Simulation summary

The (100) surface of rock-salt CaSe [Fm-3m] (ending in CaSe over CaSe, from the bulk band edges) was studied in HSE06, where its VBM depth below vacuum equals 5.17 eV.
The (010) surface of Cs3Ag3Bi2 [Cmce] was studied in r2SCAN, where its VBM depth below vacuum equals 2.02 eV.
The (010) face of Sc2TeSe2 [Immm] (Sc2TeSe2-terminated, with Sc2TeSe2 beneath, from the bulk band edges) was studied in HSE06, where its VBM depth below vacuum equals 5.55 eV.
Within r²SCAN+U, the (01-18) surface of Ni4O3(O2) [R-3m] is found to have a VBM depth below vacuum of 5.05 eV.
Within r2SCAN, the (011) face of Y2O2(CN2) [Immm] is found to have a VBM depth below vacuum of 5.57 eV.
Within HSE06, the (010) face of Cd3S2Se [Cc] (thickness t = 10.9 Å) is found to have a VBM depth below vacuum of 6.42 eV.
Within HSE06, the (01-1) face of triclinic KGdMo2O8 (O-terminated, with 2 O beneath, from the bulk band edges) is found to have a VBM depth below vacuum of 8.54 eV.
The (10-11) face of BaZn2Bi2 [P-3m1] (thickness t = 7.2 Å) was studied in PBEsol, where its VBM depth below vacuum equals 3.74 eV.
Within r²SCAN+rVV10, the (100) face of Gd3CI3 [P21/m] (terminated by 2 I, with Gd beneath, from the bulk band edges) is found to have a VBM depth below vacuum of 3.28 eV.
Within r²SCAN+U, the (110) face of VO2 [P4/ncc] (terminated by 2 O, with VO beneath, from the bulk band edges) is found to have a VBM depth below vacuum of 5.82 eV.
Within HSE06, the (001) face of ordered In0.5GaAl0.5S3 [C2/c] (thickness t = 6.2 Å) is found to have a VBM depth below vacuum of 7.04 eV.
Within HSE06, the (11-2) surface of HfTeO5 [C2/c] (ending in 2 O over O, from the bulk band edges) is found to have a VBM depth below vacuum of 8.42 eV.
Within r2SCAN, the (100) face of Ta2O5 [C2/m] (O-terminated, with TaO beneath, from the bulk band edges) is found to have a VBM depth below vacuum of 7.18 eV.
Within r2SCAN, the (22-1) face of YAg(CO3)2 [C2/c] (O-terminated, with O and 2 O beneath, from the bulk band edges) is found to have a VBM depth below vacuum of 6.70 eV.
Within HSE06, the (100) face of Fe(SeO3)F [P21/c] (O-terminated, with FeO beneath, from the bulk band edges) is found to have a VBM depth below vacuum of 8.46 eV.
The (001) face of BaFe2(PO4)2 [P1] (Fe-terminated, with 3 O beneath, from the bulk band edges) was studied in HSE06, where its VBM depth below vacuum equals 5.66 eV.
Within HSE06, the (001) surface of RbNdW2O8 [C2/c] (ending in O over O and O, from the bulk band edges) (remark: 4f levels left out) is found to have a VBM depth below vacuum of 8.23 eV.
The (110) surface of GaAl3As4 [P-43m] (ending in Al2As2 over GaAlAs2, from the bulk band edges) was studied in r2SCAN, where its VBM depth below vacuum equals 5.47 eV.
The (101) face of BaLa2MnS5 [I4/mcm] (S-terminated, with BaMn beneath, from the bulk band edges) was studied in r2SCAN, where its VBM depth below vacuum equals 4.39 eV.
Within r2SCAN, the (10-11) surface of ZrNb3O6 [R-3] (ending in O over O and ZrNb, from the bulk band edges) is found to have a VBM depth below vacuum of 4.26 eV.
Within r2SCAN, the (110) face of HfNH [F-43m] (thickness t = 8.7 Å) is found to have a VBM depth below vacuum of 4.68 eV.
The (103) face of Ag3InGa2Se6 [I-4] (terminated by 2 Se, with Se and 3 Ga beneath, from the bulk band edges) was studied in HSE06, where its VBM depth below vacuum equals 6.06 eV.
Within r²SCAN+U+rVV10, the (1-10) face of CoC8O4F4·4H2O [P-1] (H-terminated, with OH, a half layer of O, H and F beneath, from the bulk band edges) is found to have a VBM depth below vacuum of 6.44 eV.
Within r2SCAN, the (20-1) face of Cs2Sb4O11 [C2/m] is found to have a VBM depth below vacuum of 6.03 eV.